Calculated properties

[r²SCAN] Ta-W-Ru compound Ta₂WRu in Fm-3m: CIE L* = 84, a* (CIELAB colour) = 0.00, CIELAB b* = 6, chroma in the CIE L*a*b* colour space = 6
[r²SCAN] Cs₂RbZnF₆ (cesium rubidium zinc fluoride) in Fm-3m: CIE L* = 33, a* (CIELAB colour) = 0.00, CIELAB b* = -26, chroma in the CIE L*a*b* colour space = 26
[r²SCAN] La-Pd-Sn compound La₂Pd₃Sn₂ in C2/m: CIE L* = 77, a* (CIELAB colour) = 2, CIELAB b* = 2, chroma in the CIE L*a*b* colour space = 3
[r²SCAN] Pd-Au-In-Sn compound PdAu₃In₃Sn₃ in P3m1: CIE L* = 89, a* (CIELAB colour) = 0.00, CIELAB b* = 0.00, chroma in the CIE L*a*b* colour space = 0.00
[r²SCAN] YRuRhSi₂ (yttrium ruthenium rhodium silicide) in I-4m2: CIE L* = 77, a* (CIELAB colour) = -5, CIELAB b* = 11, chroma in the CIE L*a*b* colour space = 12
[r²SCAN] SmNiGe₂ (samarium nickel germanide) in Cmcm: CIE L* = 74, a* (CIELAB colour) = 2, CIELAB b* = 0.00, chroma in the CIE L*a*b* colour space = 2
[r²SCAN] Pd₇InBi₂Sb₂ (palladium indium bismuth antimonide) in C2/m: CIE L* = 86, a* (CIELAB colour) = 0.00, CIELAB b* = 4, chroma in the CIE L*a*b* colour space = 4
[r²SCAN] Y3PdGa3Ge2 in P-62m: CIE L* = 77, a* (CIELAB colour) = 2, CIELAB b* = -3, chroma in the CIE L*a*b* colour space = 4
[r²SCAN] Hf2ZrTaN4 in P2/m: CIE L* = 95, a* (CIELAB colour) = -1, CIELAB b* = 5, chroma in the CIE L*a*b* colour space = 5
[r²SCAN] Y-Ni-Ga compound Y₃Ni₃Ga₈ in C2/m: CIE L* = 79, a* (CIELAB colour) = 1, CIELAB b* = 3, chroma in the CIE L*a*b* colour space = 3
[r²SCAN] Mg-In-Ga compound Mg₆InGa₂ in Immm: CIE L* = 90, a* (CIELAB colour) = 0.00, CIELAB b* = -2, chroma in the CIE L*a*b* colour space = 2
[r²SCAN] Gd-Mg-Tl compound Gd₂MgTl in Fm-3m: CIE L* = 79, a* (CIELAB colour) = -1, CIELAB b* = 2, chroma in the CIE L*a*b* colour space = 3
[r²SCAN] Y-Pd-Au compound Y₃Pd₇Au₂ in R-3m: CIE L* = 81, a* (CIELAB colour) = 1, CIELAB b* = 0.00, chroma in the CIE L*a*b* colour space = 1
[r²SCAN] Hf-Ir-In compound Hf₂Ir₃In₂ in R-3m: CIE L* = 73, a* (CIELAB colour) = -2, CIELAB b* = 3, chroma in the CIE L*a*b* colour space = 3
[r²SCAN] Sc4Au3Zn in R-3m: CIE L* = 68, a* (CIELAB colour) = 5, CIELAB b* = 5, chroma in the CIE L*a*b* colour space = 7
[r²SCAN] Ca₂TiRh₅B₂ (calcium titanium rhodium boride) in P4/mbm: CIE L* = 75, a* (CIELAB colour) = -1, CIELAB b* = -1, chroma in the CIE L*a*b* colour space = 2